DFT results

crystal, symmetry, system, functional, remark, result
InNbTaC, "P-3m1, #164", -, r²SCAN, -, DOS at the Fermi level 0.41 per eV per atom
VTe2 contact to single-layer SnS, -, -, r²SCAN+rVV10, -, energy per unit area to separate the interface into unrelaxed slabs 0.343 J/m²; out-of-plane spacing between the 2D layer and the electrode 3.37 Å; WF of the contact 4.82 eV; vacuum level (VL) shift due to the added sheet -0.151 eV
quartz (SiO2), "P3_221, #154", As at the Si position (As_Si), HSE, -, defect magnetic moment μ in the q = +1 state 0 μB; defect magnetic moment μ in the q = -1 state 0 μB
Cu2P7, "C2/m, #12", "O at the P position (O_P), Wyckoff 8j, (x, y, z) = (0.12, 0.34, 0.17), defect E_f minimized over growth conditions", r²SCAN with HSE06 band edges, further charges may be stable, formation energy at the VBM for charge state -1 2.55 eV